DFT-HSE06 predicts that NaAlPb2O6 (R3) has a cell volume V (hexagonal axes, 30 atoms) of 362.8 Å³. SG4 predicts that Hf2Zr2GeSi (C2) has a unit cell volume (12 atoms) of 226.2 Å³. DFT-r2SCAN gives C15 Ni$_2$Hf a cell volume V (24 atoms) of 322.6 Å³ and a volume per atom of 13.44 Å³. DFT (LDA) gives Sn$_2$Cd$_2$S$_3$Se (Cm) a volume of the conventional unit cell of 354.4 Å³ and a number of formula units Z of 2. optB88-vdW predicts that Sn$_4$Au$_2$La$_3$ (C2/m) has a unit-cell volume (Z = 2) of 513.5 Å³ and a volume per atom of 28.53 Å³. PET-OMat-S (machine-learned potential) predicts that Ti5Mo (P4/mmm) has a cell volume (6 atoms) of 101.9 Å³. PET-OMAD-S (machine-learned potential) gives SiAl (Cmmm) a cell volume of 61.37 Å³ and a number of formula units Z of 2. HSEsol predicts that AuCs$_2$Cl$_4$ (Cmmm) has a unit cell volume (28 atoms) of 948.6 Å³. SevenNet-0 (machine-learned potential) predicts that MgZr$_3$ (Pm-3n) has a cell volume V of 181.5 Å³ and a number of atoms in the cell of 8. SevenNet-l3i5 (machine-learned potential) gives Sr2WMoO6 (Fm-3m) a unit-cell volume of 553.4 Å³ and a number of atoms in the cell of 40. DFT-r2SCAN gives Sn$_4$PdIr$_2$ (R-3m) a volume of the conventional unit cell (hexagonal axes, Z = 3) of 432.2 Å³ and a volume per atom of 20.58 Å³. DFT-r2SCAN predicts that YGa4N5 (R3m) has a unit cell volume (hexagonal axes) of 367.5 Å³ and a number of atoms in the cell of 30. DFT-r2SCAN gives ZrRuCoAl (Imm2) a volume of the unit cell of 116.2 Å³ and a number of formula units Z of 2. DFT-PBEsol predicts that MoP (I4$_1$md) has a unit cell volume of 113.3 Å³ and a number of formula units Z of 4. DFT-r2SCAN predicts that Mg$_2$Ba$_2$As$_2$O (P6$_3$/mmc) has a unit-cell volume of 349.7 Å³, a number of atoms in the cell of 14 and a volume per atom of 24.98 Å³. PET-OMat-S (machine-learned potential) predicts that Pb3Si3CGe5 (P3m1) has a unit cell volume of 299.4 Å³ and a number of atoms in the cell of 12. SevenNet-0 (machine-learned potential) predicts that Pd4Cu3 (R3) has a cell volume (hexagonal axes) of 294.5 Å³ and a number of formula units Z of 3. DFT-PBEsol gives MgC2 (P42/mnm) a unit cell volume of 75.50 Å³ and a number of atoms in the cell of 6. DFT-PBE gives Mo$_2$AsP (Pmn2$_1$) a volume of the conventional unit cell (8 atoms) of 124.3 Å³. DFT-PBEsol gives ScFe$_2$VN (P4/mmm) a cell volume V of 57.07 Å³ and a number of atoms in the cell of 5. vdW-DF2 predicts that Ru$_5$Nb$_4$Ti (P4/mmm) has a volume of the conventional unit cell of 168.1 Å³ and a number of formula units Z of 1. DFT-r2SCAN predicts that AuPtV$_6$ (Pm-3) has a cell volume (Z = 1) of 113.2 Å³ and a volume per atom of 14.15 Å³. PET-OMAD-S+D3(BJ) (machine-learned potential) predicts that Sn2BiSbSe2S3 (Cm) has a cell volume V (Z = 2) of 447.9 Å³. DFT-HSE06 predicts that Ge13Se3 (Cmcm) has a volume of the unit cell (Z = 4) of 1674 Å³. PET-MAD-S 1.6 (machine-learned potential) predicts that La5TlSeS3 (Cm) has a unit-cell volume (Z = 2) of 557.8 Å³. DFT-r2SCAN gives Sn$_3$Si (P2$_1$/c) a volume of the conventional unit cell of 2024 Å³, a number of formula units Z of 16 and a volume per atom of 31.62 Å³. r2SCAN+U predicts that CuMg4O5 (C2/m) has a unit cell volume of 186.8 Å³ and a number of atoms in the cell of 20. DFT-r2SCAN predicts that AlOs$_3$ (Fm-3m) has a volume of the conventional unit cell (16 atoms) of 225.8 Å³. DFT-r2SCAN predicts that Zn$_4$AgAu$_5$ (P4/mmm) has a volume of the conventional unit cell (Z = 1) of 159.8 Å³. DFT-r2SCAN predicts that Ga$_2$MgTe$_4$ (P-42m) has a unit-cell volume of 227.6 Å³, a number of formula units Z of 1 and a volume per atom of 32.51 Å³. SevenNet-0 (machine-learned potential) predicts that Ni$_2$SrB$_2$N (I4/mmm) has a unit cell volume (Z = 2) of 138.3 Å³. DFT-r2SCAN predicts that Cu$_2$YSi$_2$ (I4/mmm) has a conventional cell volume (10 atoms) of 155.8 Å³.